Calculated properties

crystal	space group	theory	result
GaGeSb	P-3m1	r2SCAN+rVV10	ΔE_hull 83 meV/atom; atomization energy per atom 3.35 eV/atom; DOS at the Fermi level 0.05 per eV per atom; γ_band 0.39 mJ/(mol K²); calculated density 5.49 g/cm³; formation enthalpy with spin-orbit coupling -0.054 eV/atom
PdTe2Se2	C2/m	r2SCAN+rVV10	ΔE_hull 76 meV/atom; atomization energy per atom 3.11 eV/atom; DOS at the Fermi level 0.37 per eV per atom; γ_band 4.40 mJ/(mol K²); calculated density 6.34 g/cm³; formation enthalpy with spin-orbit coupling -0.133 eV/atom
Ba2CuAu3Sb4	P-4m2	r2SCAN+rVV10	ΔE_hull 28 meV/atom; atomization energy per atom 3.75 eV/atom; DOS at the Fermi level 0.33 per eV per atom; γ_band 7.8 mJ/(mol K²); calculated density 9.14 g/cm³; formation enthalpy with spin-orbit coupling -0.629 eV/atom
La3Pd4Zn2	C2/m	r2SCAN meta-GGA	ΔE_hull 29 meV/atom; atomization energy per atom 4.21 eV/atom; DOS at the Fermi level 0.58 per eV per atom; γ_band 12.24 mJ/(mol K²); calculated density 8.13 g/cm³
GaPtMn	P-6m2	r2SCAN meta-GGA	ΔE_hull 73 meV/atom; atomization energy per atom 4.50 eV/atom; DOS at the Fermi level 0.37 per eV per atom; γ_band 2.61 mJ/(mol K²); calculated density 11.6 g/cm³; formation enthalpy with spin-orbit coupling -0.570 eV/atom
Ga5InAg6	C2/m	r2SCAN meta-GGA	ΔE_hull 70 meV/atom; atomization energy per atom 2.77 eV/atom; DOS at the Fermi level 0.31 per eV per atom; γ_band 8.9 mJ/(mol K²); calculated density 8.67 g/cm³
Ga7Rh12Ca5	R-3m	r2SCAN meta-GGA	ΔE_hull 0.0 meV/atom; atomization energy per atom 4.68 eV/atom; DOS at the Fermi level 0.55 per eV per atom; γ_band 31.2 mJ/(mol K²); calculated density 7.74 g/cm³
BaK8Te6	I-42m	r2SCAN+rVV10	ΔE_hull 21 meV/atom; atomization energy per atom 2.91 eV/atom; DOS at the Fermi level 0.30 per eV per atom; γ_band 10.5 mJ/(mol K²); calculated density 3.52 g/cm³; formation enthalpy with spin-orbit coupling -1.265 eV/atom
PtSe	R-3m	r2SCAN+rVV10	ΔE_hull 65 meV/atom; atomization energy per atom 4.73 eV/atom; DOS at the Fermi level 0.51 per eV per atom; γ_band 2.40 mJ/(mol K²); calculated density 11.58 g/cm³; formation enthalpy with spin-orbit coupling -0.302 eV/atom
Al3HfSc2	Imma	r2SCAN meta-GGA	ΔE_hull 46 meV/atom; atomization energy per atom 4.63 eV/atom; DOS at the Fermi level 0.66 per eV per atom; γ_band 9.30 mJ/(mol K²); calculated density 5.08 g/cm³; formation enthalpy with spin-orbit coupling -0.431 eV/atom
Sn3AgCe5	P6_3/mcm	r2SCAN meta-GGA	ΔE_hull 14 meV/atom; atomization energy per atom 4.28 eV/atom; DOS at the Fermi level 0.71 per eV per atom; γ_band 14.94 mJ/(mol K²); calculated density 7.24 g/cm³; formation enthalpy with spin-orbit coupling -0.670 eV/atom
Ga2Ru3Hf2	C2/m	r2SCAN meta-GGA	ΔE_hull 89 meV/atom; atomization energy per atom 5.93 eV/atom; DOS at the Fermi level 0.53 per eV per atom; γ_band 8.68 mJ/(mol K²); calculated density 11.8 g/cm³; formation enthalpy with spin-orbit coupling -0.602 eV/atom
Sn4Au3PtBa2	P-4m2	r2SCAN meta-GGA	ΔE_hull 33 meV/atom; atomization energy per atom 3.98 eV/atom; DOS at the Fermi level 0.47 per eV per atom; γ_band 11.1 mJ/(mol K²); calculated density 9.86 g/cm³; formation enthalpy with spin-orbit coupling -0.676 eV/atom
Sn5Co3Ge	C2/m	r2SCAN meta-GGA	ΔE_hull 110 meV/atom; atomization energy per atom 3.73 eV/atom; DOS at the Fermi level 0.25 per eV per atom; γ_band 5.40 mJ/(mol K²); calculated density 7.54 g/cm³; formation enthalpy with spin-orbit coupling 0.088 eV/atom
Ga4AgLa5	P4/mmm	r2SCAN meta-GGA	ΔE_hull 52 meV/atom; atomization energy per atom 3.94 eV/atom; DOS at the Fermi level 0.57 per eV per atom; γ_band 13.5 mJ/(mol K²); calculated density 6.65 g/cm³
ordered YIn0.5Ga1.5	Fmmm	r2SCAN meta-GGA	ΔE_hull 65 meV/atom; atomization energy per atom 3.86 eV/atom; DOS at the Fermi level 0.39 per eV per atom; γ_band 2.76 mJ/(mol K²); calculated density 6.23 g/cm³